DFT results

We ran DFT-HSE06 on CrNa2F4 (space group P21/c) and found that its formation energy from the elements is -2.83 eV/atom. When RbCdF3 (rubidium cadmium trifluoride) (space group I4/mcm) is calculated with DFT-r2SCAN, the density ρ is 4.94 g/cm3, the decomposition energy (negative if stable) is -14 meV atom⁻¹ and the E_coh is 3.58 eV/atom. When RbCdF3 (perovskite (cubic), Pm-3m) is measured, the density is 4.971 g/cm³ (298 K, X-ray). When neutral antisite Cr on the W sublattice (Cr_W) in Mn4CrW (space group F-43m) (relative to the pure elements, supercell of 24 atoms) is calculated with DFT-PBEsol (remark: doubtful: the cells may differ in a second way, such as a distortion that only some of them made, so their differences needn't come from the stated change), the formation energy is 0.65 eV. When Zr3Ir2PdZnIn2 (space group Amm2) is calculated with DFT-r2SCAN (remark: metallic, and in good metals electrons carry most of the heat), the Pugh's ratio B/G is 2.77, the longitudinal acoustic velocity is 4.53 km s⁻¹, the shear sound velocity is 2.24 km s⁻¹, the Debye-averaged speed of sound is 2.51 km s⁻¹, the characteristic Debye temperature Θ is 283 K and the lower limit of lattice thermal conductivity is 0.72 W/(m·K). We ran DFT-r2SCAN on Zn3HgS4 (space group Pmn21) (temp. 300 K) and found that its frequency ω at which the normalized cumulative κL reaches 50% is 27 1/cm and its frequency ω at which the normalized cumulative κL reaches 90% is 120 1/cm. We ran PET-OMat-S (machine-learned potential) on GeSi5 (space group I-4m2) (uniaxial [001] strain of -2.4%) and found that its volume is 20.6 Å^3/atom. We ran DFT-r2SCAN on IrRuLa4 (space group Cmmm) and found that its real part of the relative permittivity at 633 nm is -2.6 and its ε″(633 nm) is 18. When AuAgF6 (space group R-3) is calculated with DFT-r2SCAN, the C15 is -2.9 GPa.